First-principles data

Compound & Symmetry & Case & Theory & E_vac − EF [eV] \\
\hline
InAg2Sr2 & - & thin film exposing the (101) face, ≈9-Å-thick layer with the outermost Sr substituted by Na, indices in the ordered crystal's lattice basis & HSE06 & 2.85 \\
WNbTa4 & P4/mmm & (110) surface, thickness t = 6.9 Å & HISS+SOC & 4.97 \\
Sn4Ba3Ge2 & C2/m & (201) surface & r2SCAN & 3.56 \\
MoZrN2 & Pnma & (010) surface, thickness t = 6.1 Å & r2SCAN & 3.67 \\
HgCa & - & thin film exposing the (110) face, approx. thickness 10 Å, Zn instead of the outermost Hg & PBEsol+D3 & 3.13 \\
Sr3Co2O4Cl2 & - & (101) film, about 8 Å thick, with Mn for the outermost Co & GAM & 3.32 \\
Ag4Ti & I4/m & (100) surface, thickness t = 6.4 Å & PBEsol & 4.51 \\
AlGaFe & Pmmm & (001) surface & r2SCAN & 4.53 \\